{"compound": "rhombohedral Y₄RuCu₂Zn", "space_group": "R-3m", "method": "DFT (r2SCAN)", "bare conduction-electron plasma energy E_p [eV]": 4.34, "lowest principal unscreened plasma frequency [eV]": 4.28, "lowest plasmon excitation energy [eV]": 12.52, "LSPR quality factor −ε′/ε″ (λ = 633 nm)": 0.09, "α_s (opaque sample) [%]": 43, "visible light transmission (VLT) through a 10 nm film [%]": 35}
{"compound": "DyAu2In", "space_group": "Fm-3m", "method": "DFT (r2SCAN)", "bare conduction-electron plasma energy E_p [eV]": 6.44, "lowest plasmon excitation energy [eV]": 12.40, "LSPR quality factor −ε′/ε″ (λ = 633 nm)": 1.7, "α_s (opaque sample) [%]": 27, "visible light transmission (VLT) through a 10 nm film [%]": 37, "average imaginary part of the interband relative permittivity (800–2500 nm)": 40}
{"compound": "Ca2MgPd3Al4", "space_group": "P-4m2", "method": "DFT (r2SCAN)", "bare conduction-electron plasma energy E_p [eV]": 5.37, "lowest principal unscreened plasma frequency [eV]": 3.65, "lowest plasmon excitation energy [eV]": 13.06, "LSPR quality factor −ε′/ε″ (λ = 633 nm)": 2.1, "α_s (opaque sample) [%]": 23, "visible light transmission (VLT) through a 10 nm film [%]": 46}
{"compound": "cubic LaOs₄As₁₂", "space_group": "Im-3", "method": "DFT (r2SCAN)", "bare conduction-electron plasma energy E_p [eV]": 2.00, "lowest plasmon excitation energy [eV]": 18.33, "α_s (opaque sample) [%]": 57, "visible light transmission (VLT) through a 10 nm film [%]": 25, "average imaginary part of the interband relative permittivity (800–2500 nm)": 4.1}
{"compound": "La6RuIr2Pt", "space_group": "R3", "method": "DFT (r2SCAN)", "bare conduction-electron plasma energy E_p [eV]": 2.44, "lowest principal unscreened plasma frequency [eV]": 2.33, "lowest plasmon excitation energy [eV]": 10.35, "α_s (opaque sample) [%]": 48, "visible light transmission (VLT) through a 10 nm film [%]": 26, "energy width ΔE of the hyperbolic window [eV]": 0.00}
{"compound": "orthorhombic CaNiRu", "space_group": "Imma", "method": "DFT (r2SCAN)", "bare conduction-electron plasma energy E_p [eV]": 4.81, "lowest principal unscreened plasma frequency [eV]": 3.20, "lowest plasmon excitation energy [eV]": 10.23, "LSPR quality factor −ε′/ε″ (λ = 633 nm)": 0.37, "α_s (opaque sample) [%]": 36, "visible light transmission (VLT) through a 10 nm film [%]": 22}
{"compound": "ErPt2Si", "space_group": "Pnma", "method": "DFT (r2SCAN)", "bare conduction-electron plasma energy E_p [eV]": 2.98, "lowest principal unscreened plasma frequency [eV]": 2.40, "lowest plasmon excitation energy [eV]": 18.54, "α_s (opaque sample) [%]": 49, "visible light transmission (VLT) through a 10 nm film [%]": 23, "energy width ΔE of the hyperbolic window [eV]": 0.00}
{"compound": "D019 TiAl₃", "method": "DFT (r2SCAN)", "bare conduction-electron plasma energy E_p [eV]": 4.47, "lowest plasmon excitation energy [eV]": 16.83, "α_s (opaque sample) [%]": 44, "visible light transmission (VLT) through a 10 nm film [%]": 21, "energy width ΔE of the hyperbolic window [eV]": 0.00, "average imaginary part of the interband relative permittivity (800–2500 nm)": 31}
{"compound": "orthorhombic La₆IrGa₂", "space_group": "Amm2", "method": "DFT (r2SCAN)", "bare conduction-electron plasma energy E_p [eV]": 2.13, "lowest principal unscreened plasma frequency [eV]": 1.87, "lowest plasmon excitation energy [eV]": 11.56, "LSPR quality factor −ε′/ε″ (λ = 633 nm)": 0.27, "α_s (opaque sample) [%]": 38, "visible light transmission (VLT) through a 10 nm film [%]": 24}
{"compound": "CoZnIn", "space_group": "Pmmm", "method": "DFT (r2SCAN)", "bare conduction-electron plasma energy E_p [eV]": 1.95, "lowest principal unscreened plasma frequency [eV]": 1.75, "lowest plasmon excitation energy [eV]": 12.80, "LSPR quality factor −ε′/ε″ (λ = 633 nm)": 0.11, "α_s (opaque sample) [%]": 42, "visible light transmission (VLT) through a 10 nm film [%]": 26}
{"compound": "rhombohedral YMgNi₄Sn₂", "space_group": "R-3m", "method": "DFT (r2SCAN)", "bare conduction-electron plasma energy E_p [eV]": 5.15, "lowest principal unscreened plasma frequency [eV]": 4.48, "lowest plasmon excitation energy [eV]": 14.47, "LSPR quality factor −ε′/ε″ (λ = 633 nm)": 0.39, "α_s (opaque sample) [%]": 39, "visible light transmission (VLT) through a 10 nm film [%]": 38}
{"compound": "tetragonal MgRu₂B₂", "space_group": "P4/mbm", "method": "DFT (r2SCAN)", "bare conduction-electron plasma energy E_p [eV]": 3.18, "lowest principal unscreened plasma frequency [eV]": 2.65, "lowest plasmon excitation energy [eV]": 15.89, "α_s (opaque sample) [%]": 47, "visible light transmission (VLT) through a 10 nm film [%]": 30, "energy width ΔE of the hyperbolic window [eV]": 0.21}